DFT results

According to PET-OMat-S (machine-learned potential), GeSi5C6 (P3m1) has a unit-cell volume of 129.1 Å³ and a number of atoms in the cell of 12.
At the DFT (r2SCAN) level, melilite-type MgSr₂Ge₂O₇ shows a unit-cell volume of 355.4 Å³, a number of formula units Z of 2 and a volume per atom of 14.81 Å³.
According to DFT (r2SCAN), GaIrRhSc (No. 216) has a unit-cell volume (16 atoms) of 238.4 Å³.
According to DFT (PBEsol), Tl₂PdF₆ (No. 225) has a unit-cell volume of 620.7 Å³ and a number of formula units Z of 4.
According to revPBE+D3, K₄Si₂₃ clathrate has a unit-cell volume of 1056 Å³ and a number of formula units Z of 2.
According to r²SCAN+rVV10, ZnRa₂Sb₂ (No. 72) has a unit-cell volume of 759.0 Å³ and a number of atoms in the cell of 20.
At the DFT (PBE) level, RuNdSi₂ (No. 11) shows a unit-cell volume (8 atoms) of 149.2 Å³.
According to HSE06+D3(BJ), Nb₂CSe₂ (No. 166) has a unit-cell volume (hexagonal axes) of 241.7 Å³ and a number of formula units Z of 3.
According to DFT (r2SCAN), CuPt₄Ni₃ (No. 123) has a unit-cell volume of 105.8 Å³ and a number of formula units Z of 1.
According to HSE06+D3, NbTaO₄Br₂ (No. 38) has a unit-cell volume of 266.1 Å³, a number of atoms in the cell of 16 and a volume per atom of 16.63 Å³.
At the r²SCAN+rVV10 level, cadmium bromide (No. 164) shows a unit-cell volume of 86.16 Å³ and a number of atoms in the cell of 3.
According to DFT (LDA), WZr₂HfF₁₂ (No. 166) has a unit-cell volume (hexagonal axes, Z = 3) of 788.4 Å³.